Task: estimate the EAM (force field) result for Zr4CuNi (space group I422, No. 97).
Answer: unit-cell volume (Z = 2) 215.3 Å³ and volume per atom 17.94 Å³

Task: estimate the r2SCAN meta-GGA result for NaLiIn2Te4 (space group I-4, No. 82).
Answer: cell volume (16 atoms) 577.3 Å³ and volume per atom 36.08 Å³

Task: estimate the SevenNet-l3i5 (machine-learned potential) result for Li2TaNbO6 (space group R-3).
Answer: conventional cell volume (hexagonal axes) 331.0 Å³ and number of formula units Z 3

Task: estimate the optB88-vdW result for KLaTe2 (space group R-3m, No. 166).
Answer: unit cell volume (hexagonal axes) 467.4 Å³ and number of atoms in the cell 12

Q: What does DFT (PBEsol) give for Pt2Al3 (space group P-3m1, No. 164)?
A: The unit cell volume is 79.37 Å³ and the number of atoms in the cell is 5.

Q: What does DFT-LDA give for ordered Sr0.25Ca0.75S (space group P4/mmm, No. 123)?
A: The unit-cell volume (8 atoms) is 182.1 Å³.

Task: estimate the r2SCAN meta-GGA result for MnTi2N3 (space group Cm).
Answer: unit cell volume (24 atoms) 241.9 Å³

Q: What does r2SCAN meta-GGA give for CaHgZn2S4 (space group I-42m, No. 121)?
A: The unit cell volume (16 atoms) is 376.5 Å³.

Q: What does PET-OMat-S (machine-learned potential) give for ordered In0.8Al0.2Sb (space group R3m, No. 160)?
A: The unit-cell volume (hexagonal axes) is 1057 Å³ and the number of atoms in the cell is 30.

Task: estimate the r2SCAN meta-GGA result for Hg10Zn6BeTcO18 (space group P1, No. 1).
Answer: volume of the unit cell (Z = 1) 568.4 Å³

Task: estimate the r2SCAN meta-GGA result for CrNbO4 (chromium niobate) (space group Pbcn, No. 60).
Answer: conventional cell volume (24 atoms) 253.7 Å³ and volume per atom 10.57 Å³

Task: estimate the rev-vdW-DF2 result for AlGe2Br4F3 (space group P-6m2, No. 187).
Answer: volume of the unit cell (10 atoms) 239.1 Å³ and volume per atom 23.91 Å³

Task: estimate the r2SCAN meta-GGA result for KHgSb (space group P6_3/mmc, No. 194).
Answer: unit cell volume (Z = 2) 207.7 Å³ and volume per atom 34.62 Å³

Task: estimate the HSE06 hybrid DFT result for TiHf6Zr2 (space group Amm2, No. 38).
Answer: volume of the conventional unit cell 394.1 Å³ and number of atoms in the cell 18

Task: estimate the DFT (PBEsol) result for SnGeSTe (space group Cm, No. 8) (remark: doubtful: this method may have relaxed the cell to another structure than the given one).
Answer: unit cell volume 200.4 Å³, number of atoms in the cell 8 and volume per atom 25.05 Å³

Q: What does r2SCAN meta-GGA give for rock-salt HfN (space group Fm-3m)?
A: The unit-cell volume (Z = 4) is 92.67 Å³.

Task: estimate the PET-OMAD-S+D3(BJ) (machine-learned potential) result for InGa2Al3Sb4P2 (space group P1).
Answer: conventional cell volume (Z = 1) 306.0 Å³

Task: estimate the DFT (PBEsol) result for La2PbTiO6 (space group R-3, No. 148).
Answer: volume of the conventional unit cell (hexagonal axes) 441.9 Å³, number of formula units Z 3 and volume per atom 14.73 Å³

Task: estimate the DFT (PBE) result for hexagonal diamond Si (space group P63/mmc).
Answer: conventional cell volume (4 atoms) 82.01 Å³

Q: What does MACE-MPA-0 (machine-learned potential) give for Ti5Co6Cu (space group Immm, No. 71)?
A: The unit cell volume is 307.2 Å³ and the number of atoms in the cell is 24.

Q: What does DFT (PBEsol) give for SnSi5C6 (space group P3m1)?
A: The unit cell volume (Z = 1) is 135.1 Å³.

Q: What does r2SCAN+U give for Co2V4O13 (space group C2/m, No. 12)?
A: The volume of the conventional unit cell is 473.9 Å³, the number of atoms in the cell is 38 and the volume per atom is 12.47 Å³.

Task: estimate the DFT (PBE) result for MnOF (space group Pnma, No. 62).
Answer: volume of the unit cell 161.5 Å³ and number of formula units Z 4

Task: estimate the MACE-MPA-0 (machine-learned potential) result for Te2MoO9 (space group P-3m1, No. 164).
Answer: unit cell volume (Z = 1) 168.5 Å³

Task: estimate the r2SCAN meta-GGA result for LaGeSi (space group I4_1md, No. 109).
Answer: unit-cell volume 275.3 Å³ and number of formula units Z 4

Task: estimate the r2SCAN meta-GGA result for Lu2WO6 (space group P42/mnm).
Answer: unit cell volume (18 atoms) 232.7 Å³ and volume per atom 12.93 Å³

Task: estimate the r2SCAN meta-GGA result for NiZrSe2 (space group P3m1, No. 156).
Answer: unit cell volume 78.16 Å³, number of formula units Z 1 and volume per atom 19.54 Å³

Task: estimate the MS2 result for Ti2TaB6 (space group P6/mmm).
Answer: unit cell volume (9 atoms) 77.98 Å³ and volume per atom 8.665 Å³

Q: What does r2SCAN meta-GGA give for Er2O2(CN2) (space group P-3m1)?
A: The conventional cell volume (Z = 1) is 93.73 Å³.

Q: What does HSE06 hybrid DFT give for RbTlZnSiTe4 (space group C2/c, No. 15)?
A: The unit cell volume (Z = 8) is 2386 Å³.

Task: estimate the DFT (PBEsol) result for AlB2-type lutetium diboride (space group P6/mmm, No. 191).
Answer: volume of the unit cell 32.65 Å³ and number of atoms in the cell 3

Task: estimate the PET-MAD-S 1.6 (machine-learned potential) result for LiSiGeAs3 (space group Cc).
Answer: cell volume 535.9 Å³ and number of atoms in the cell 24